Computed values

crystal & symmetry & case & functional & remark & result \\
\hline
polar orthorhombic hafnia & Pca2$_1$ & pair made of a strontium atom occupying a hafnium lattice site and a hydrogen interstitial defect & HSE & the host may rearrange around Sr_Hf–H_i(+2); shallow levels aren't counted & highest stable charge state 2 e \\
sinoite (disilicon dinitride oxide) & - & pair made of a fluorine atom occupying an oxygen lattice site and a nitrogen vacancy & HSE & F_O–v_N can rearrange into a lower defect; shallow levels aren't counted & highest stable charge state 2 e; lowest stable net charge -2 e \\
gallium(III) nitride (GaN) & - & pair made of a cadmium atom occupying a gallium lattice site and a phosphorus atom occupying a nitrogen lattice site & HSE & Cd_Ga–P_N(+5) can rearrange into a lower defect; Cd_Ga–P_N(+5) may not be converged; Cd_Ga–P_N can rearrange into a lower defect; shallow levels aren't counted & highest stable charge state 5 e \\
germanium (Ge) & - & pair made of an indium substitutional and an indium substitutional & HSE & shallow levels aren't counted & highest stable charge state 0 e; lowest stable net charge -2 e \\
IGZO (InGaZnO$_4$) & P2/m & pair made of an aluminum atom occupying a gallium lattice site and an oxygen vacancy, an ordered alloy & HSE & shallow levels aren't counted & highest stable charge state 2 e; lowest stable net charge 0 e \\
C-type yttria & - & hydrogen interstitial defect & HSE & shallow levels aren't counted & highest stable charge state 1 e; lowest stable net charge -1 e \\
diamond cubic Si & Fd-3m & In on Si's site next to S on Si's site & HSE & shallow levels aren't counted & highest stable charge state 1 e; lowest stable net charge 0 e \\
gallium(III) phosphide (GaP) & - & pair made of an oxygen atom occupying a phosphorus lattice site and a hydrogen interstitial defect & HSE & shallow levels aren't counted & highest stable charge state 2 e; lowest stable net charge 0 e \\
cubic scandia & Ia$\bar{3}$ & pair made of a silicon atom occupying a scandium lattice site and a scandium vacancy & HSE & the host may rearrange around Si_Sc–v_Sc(+3); shallow levels aren't counted & highest stable charge state 3 e \\
cadmium telluride (CdTe) & - & pair made of a tellurium vacancy and a hydrogen interstitial defect & HSE & shallow levels aren't counted & highest stable charge state 3 e; lowest stable net charge -1 e \\
zinc-blende boron nitride & - & pair made of a carbon atom occupying a nitrogen lattice site and a carbon atom occupying a nitrogen lattice site & HSE & shallow levels aren't counted & highest stable charge state 1 e; lowest stable net charge -2 e \\
carbon (C) & Fd$\bar{3}$m & pair made of a germanium substitutional and a hydrogen interstitial defect & HSE & shallow levels aren't counted & highest stable charge state 1 e; lowest stable net charge -1 e \\
MgO & Fm-3m & F on O's site next to interstitial H & HSE & shallow levels aren't counted & highest stable charge state 2 e; lowest stable net charge 0 e \\
4H-silicon carbide & - & pair made of an aluminum atom occupying a silicon lattice site and a hydrogen interstitial defect & HSE & shallow levels aren't counted & highest stable charge state 0 e; lowest stable net charge -2 e \\
cuprite (copper(I) oxide) & - & pair made of an oxygen vacancy and an oxygen vacancy & HSE & shallow levels aren't counted & highest stable charge state 0 e; lowest stable net charge -1 e \\
2H-MoS2 & P63/mmc & Ti on Mo's site & HSE & shallow levels aren't counted & highest stable charge state 0 e; lowest stable net charge -2 e \\